Sc3NiAl3Ge2 in P-62m, (10-10) surface plane, outermost layer Sc, subsurface Ge
functional: r2SCAN meta-GGA
work function: 3.45 eV

Sr2PtAg3 in Cm
functional: r2SCAN meta-GGA
elastic constant (C46): 4.4 GPa

cubic AlAs, Te(As)–Te(As)
functional: HSE06 hybrid DFT
remark: the host may rearrange around Te_As–Te_As(0)
net spin moment (charge 0): 0 μB

orthorhombic La2TiO5, (001) surface plane, outermost layer O, subsurface La, from the bulk band edges
functional: HSE06 hybrid DFT
surface ionization energy: 6.05 eV

CaRuO4 in Pbcn
functional: r²SCAN and HSE06
electronic permittivity: 4.58
ionic permittivity: 26.4
refractive index: 2.14
birefringence: 0.294
reflectance below the gap: 0.132
electronic polarisability: 10.3 Å³ per formula unit

I-42d CuInSe2(110) on Pmc21 ScAlN2(110) [wurtzite (10-10)]
functional: r²SCAN+rVV10
work of separation: 1.20 J/m²
shortest distance across: 1.86 Å
interface dipole: 1.36 eV

RhPt3Ga in Cmcm
functional: r2SCAN meta-GGA
states at the Fermi level per eV per atom of its element (Rh 4d): 1.41
states at the Fermi level per eV per atom of its element (Pt 5d): 0.76
states at the Fermi level per eV per atom of its element (Ga 4s): 0.072
states at the Fermi level per eV per atom of its element (Ga 4p): 0.092

Ca2AgGe2 in C2/m
functional: r2SCAN meta-GGA
mean Bader basin volume (Ca): 14.7 Å³
mean Bader basin volume (Ag): 24.7 Å³
mean Bader basin volume (Ge): 30.2 Å³

Bi5V3O15 in P1
functional: r²SCAN+U
energy of formation: -1.87 eV per atom

CoFeV4O12 in P1
functional: r²SCAN+U
Curie temperature: 3.4 K
mean field temperature: 11 K
Curie Weiss temperature: 9.8 K
magnon bandwidth: 3.8 meV
spin wave stiffness: 1.6 meV Å²
exchange stiffness: 0.02 pJ/m

CaLaNiPd in Amm2
functional: r2SCAN meta-GGA
resistivity times mean free path along worst axis: 20.7 ×10⁻¹⁶ Ω m²

MnMoO4 in P-421m
functional: r²SCAN+U
lead of the best altermagnetic order over the best other: -98.6 meV per magnetic atom

half-Heusler HoNiSb
functional: HSE06 hybrid DFT
undoped conductivity over relaxation time (300 K): 0.0012 ×10¹⁸ per Ω m s
undoped conductivity over relaxation time (600 K): 0.21 ×10¹⁸ per Ω m s
undoped conductivity over relaxation time (900 K): 1.5 ×10¹⁸ per Ω m s

PtP2S6 in C2, interstitial H
functional: r²SCAN+rVV10 with HSE06 band edges
unpaired electrons (charge +1): 0.00
unpaired electrons (charge 0): 1
unpaired electrons (charge -1): 0.00

Ca2PtSi in Cmcm
functional: HSE06 hybrid DFT
volume: 22.1 Å³ per atom

Ti4C3N in Pm-3m
functional: SevenNet-l3i5 (machine-learned potential)
lowest optical phonon at the zone centre (negative if imaginary): 213.3 cm⁻¹

B4P2BiSb in P-4m2
functional: DFT (PBEsol)
elastic constant C44: 112.7 GPa
Poisson's ratio (Hill average): 0.186
longitudinal speed of sound in a polycrystal: 6.516 km/s
transverse speed of sound in a polycrystal: 4.047 km/s
elastic Debye temperature: 540.0 K

AgNi(SO4)2 in C2/m
functional: r²SCAN+U
electron density of states mass: 2.4 m_e
effective density of conduction states at 300 K: 9.6e+19 per cm³
distance to the next conduction band of its spin: 3.59 eV
hole mass: 1.5 m_e
hole density of states mass: 1.6 m_e
effective density of valence states at 300 K: 4.9e+19 per cm³

MgZrCd in P4/nmm
functional: HSE06 hybrid DFT
theoretical band gap: 0.00 eV

K2NaMnF6 in I4/mmm
functional: r²SCAN+U
bulk modulus: 50 GPa

InAlTe3 in Cc
functional: r²SCAN+rVV10
isochoric specific heat at 298 K: 0.226 J/(g K)

SrLa2MnO6 in C2/c
functional: r²SCAN+U
density: 5.86 g/cm³

HfZn2Sn in P4/mmm
functional: r2SCAN meta-GGA
remark: metallic, and in good metals electrons carry most of the heat
electronic thermal conductivity by Wiedemann Franz at 300 K: 63 W/(m K)
bulk over shear modulus: 1.76
longitudinal sound speed: 4.32 km/s
transverse sound speed: 2.46 km/s
mean sound speed: 2.73 km/s
Debye temperature: 311 K
minimum lattice thermal conductivity: 0.75 W/(m K)

MgAl2S4 in R-3m
functional: rev-vdW-DF2
lattice constant a: 3.701 Å
lattice constant c: 36.65 Å
density: 2.366 g/cm³
mean distance to the nearest neighbour: 2.274 Å